Calculated properties

| Compound | Symmetry | Theory | Result |
|---|---|---|---|
| monoclinic CrNbO₄ (chromium niobate) | C2/m | r2SCAN+U | convex hull distance ΔE_hull 0.0 meV per atom; crystal density 4.62 g/cm^3 |
| monoclinic PaNaI₄ | C2/m | r2SCAN+rVV10 | convex hull distance ΔE_hull 48 meV per atom; cohesive energy E_c 3.49 eV per atom; crystal density 5.34 g/cm^3; ΔH_f (incl. SOC) -1.162 eV per atom |
| K2SrCdI6 | R3 | r2SCAN+rVV10 | convex hull distance ΔE_hull 55 meV per atom; cohesive energy E_c 2.81 eV per atom; crystal density 4.02 g/cm^3; ΔH_f (incl. SOC) -1.409 eV per atom |
| triclinic C₁₄H₁₂F₃NO₄ | P1̄ | r2SCAN+rVV10 | convex hull distance ΔE_hull 291 meV per atom; cohesive energy E_c 4.99 eV per atom; crystal density 1.59 g/cm^3 |